First-principles data

GaGeInS₄ [I4̄m2]
functional: PBE
unit cell volume: 290.2 Å³
number of formula units Z: 2
volume per atom: 20.73 Å³

ordered CoSbTe₀.₂₅S₀.₇₅ [P1]
functional: r2SCAN
unit cell volume (12 atoms): 216.5 Å³

Pt₃Yb [Pm3̄m]
functional: HSE12s
volume of the unit cell (Z = 1): 68.23 Å³

O₄₈Pb₁₅WZr₁₆ [P1]
functional: r2SCAN
volume of the conventional unit cell: 1149 Å³
number of atoms in the cell: 80

C7H10O5 [P21]
functional: r2SCAN+D3(BJ)
cell volume V (44 atoms): 381.6 Å³

Li₂P₃SSc₃ [P4/mmm]
functional: r2SCAN
unit-cell volume: 470.6 Å³
number of formula units Z: 3

wurtzite AlSb [P63mc]
functional: PBE+D3(BJ)
volume of the conventional unit cell (Z = 2): 116.2 Å³
volume per atom: 29.04 Å³

In₂Ni₂Tl [P3̄m1]
functional: r2SCAN
unit cell volume: 90.45 Å³
number of atoms in the cell: 5
volume per atom: 18.09 Å³

PdSSe [Pca2₁]
functional: rev-vdW-DF2
cell volume: 242.2 Å³
number of atoms in the cell: 12

fluorite-type CoSi₂ [Fm3̄m]
functional: PBEsol
unit cell volume (Z = 4): 151.4 Å³

Al₂GaNiSr₂ [P6̄m2]
functional: MACE-MPA-0 (machine-learned potential)
conventional cell volume: 153.1 Å³
number of atoms in the cell: 6

SnGe5Si2 [Cmm2]
functional: GFN1-xTB (tight binding)
conventional cell volume: 393.1 Å³
number of formula units Z: 2
volume per atom: 24.57 Å³

AlIn₄N₅ [R3m]
functional: rev-vdW-DF2
volume of the conventional unit cell (hexagonal axes): 450.8 Å³
number of formula units Z: 3

NaTl2IrF6 [Fm-3m]
functional: r2SCAN
unit cell volume: 618.0 Å³
number of atoms in the cell: 40

KLaHfZrO6 [Cm]
functional: PBEsol
unit-cell volume (20 atoms): 371.4 Å³

Sc5Pb3 [P63/mcm]
functional: optB86b-vdW
unit cell volume (Z = 2): 381.9 Å³

B1 CTh
functional: optB86b-vdW
unit cell volume: 151.4 Å³
number of formula units Z: 4

BeReZr [Pnma]
functional: PBEsol
cell volume V (Z = 4): 175.3 Å³

Mg2MoO4 [P4122]
functional: r2SCAN+U
volume of the unit cell (28 atoms): 315.3 Å³

La₆P₂Se₃Si [C2/m]
functional: r2SCAN+rVV10
conventional cell volume: 682.3 Å³
number of formula units Z: 2
volume per atom: 28.43 Å³

Ca₂O₆PtZr [C2/m]
functional: PET-OMat-S (machine-learned potential)
cell volume V (Z = 2): 247.9 Å³

Ag₄CuNi₄ [C2/m]
functional: PET-OMat-S (machine-learned potential)
volume of the conventional unit cell: 251.0 Å³
number of atoms in the cell: 18
volume per atom: 13.94 Å³

In4AlAsP3Sb [P1]
functional: PET-OMAD-S (machine-learned potential)
unit cell volume: 263.1 Å³
number of formula units Z: 1

face-centered tetragonal In
functional: PBE
cell volume V: 54.18 Å³
number of atoms in the cell: 2

Au₃CaMg₂ [P4/mmm]
functional: PBEsol
cell volume V: 114.7 Å³
number of formula units Z: 1

F₈K₂Ni₃ [P2₁/c]
functional: r2SCAN+U
cell volume V: 364.0 Å³
number of formula units Z: 2
volume per atom: 14.00 Å³

Pd₄VW [P4/mmm]
functional: r2SCAN
conventional cell volume (6 atoms): 87.79 Å³

γ-TiCu [P4/nmm]
functional: PBEsol
cell volume (4 atoms): 55.27 Å³

Al₃B₃N₅P [Cm]
functional: LDA
unit cell volume: 278.3 Å³
number of atoms in the cell: 24
volume per atom: 11.60 Å³

HfSe₃ [P2₁/m]
functional: HSE06+D3(BJ)
volume of the conventional unit cell: 176.1 Å³
number of atoms in the cell: 8

Fe3As2O8 [P-1]
functional: r2SCAN
cell volume V: 162.7 Å³
number of atoms in the cell: 13

Al₄As₂GaInP₄ [Cm]
functional: HSE06
unit-cell volume: 528.8 Å³
number of formula units Z: 2